First-principles data

compound, space group, system, theory, lowest optical phonon at the zone centre (negative if imaginary) [cm⁻¹]
V2MoCr, F-43m, -1.5% biaxial strain in the (001) plane, HSE06 hybrid DFT, 244.6
W2Ta2C3, "C2/m, no. 12", -, HSE06 hybrid DFT, 115.3
VTl2F4, "I4/mmm, no. 139", (001) plane strained biaxially by +0.8%, PET-OMat-S (machine-learned potential), 29.92
fct FePt, -, -, AM05, 170.4